r2SCAN+rVV10 run on Sr3ScZr2As6 (C2/m, no. 12) finished: plasma frequency = 2.60 eV, rms Fermi velocity = 5.17 ×10⁵ m/s, resistivity times mean free path = 40.1 ×10⁻¹⁶ Ω m², lowest plasma frequency = 2.00 eV, highest plasma frequency = 2.85 eV, resistivity times mean free path along best axis = 33.2 ×10⁻¹⁶ Ω m²
r2SCAN run on Hf5Si3N (P63/mcm, no. 193) finished: absorption of a small sphere in water (400 to 700 nm) = 11 μm²/μm³, absorption of a small sphere in water (700 to 1350 nm) = 5.6 μm²/μm³
r2SCAN run on Sc2(HPO3)3 (P63/m, no. 176) finished: rms displacement at 298 K (Sc, c) = 0.076 Å, rms displacement at 298 K (Sc, perpendicular to c) = 0.128 Å, rms displacement at 298 K (H, c) = 0.196 Å, rms displacement at 298 K (H, perpendicular to c) = 0.187 Å, rms displacement at 298 K (P, c) = 0.100 Å, rms displacement at 298 K (P, perpendicular to c) = 0.114 Å
r2SCAN run on ZrCoZn5 (P4/mmm, no. 123) (remark: metallic, and in good metals electrons carry most of the heat) finished: bulk over shear modulus = 1.99, longitudinal sound speed = 4.88 km/s, transverse sound speed = 2.68 km/s, mean sound speed = 2.99 km/s, Debye temperature = 354 K, minimum lattice thermal conductivity = 0.91 W/(m K)
SevenNet-l3i5 (machine-learned potential) run on Co2Ag3 (R-3m, no. 166) finished: energy of formation = 0.37 eV/atom
r2SCAN+U+rVV10 run on K3NaFeCl6 (C2/c, no. 15) finished: largest spin moment within a sphere = 3.62 μB, mean spin splitting in the top 1 eV of filled states = 0.016 eV, mean spin splitting in the bottom 1 eV of empty states = 0.003 eV, best other order less best altermagnet = -0.2 meV per magnetic atom
r2SCAN with HSE06 band edges run on Mg2SiSe4 (Pnma), P on Si's site, in the growth that favours it most (remark: further charges may be stable) finished: formation energy with Fermi level at valence band top (charge +1) = -0.44 eV, formation energy with Fermi level at valence band top (charge 0) = 1.46 eV, formation energy with Fermi level at valence band top (charge -1) = 3.14 eV, formation energy with Fermi level at valence band top (charge -2) = 5.93 eV, formation energy with Fermi level at valence band top (charge -3) = 8.63 eV
r2SCAN run on TiNbCuAl3 (R3m, no. 160) finished: lattice constant a = 5.124 Å, lattice constant c = 11.91 Å, density = 5.248 g/cm³, mean distance to the nearest neighbour = 2.621 Å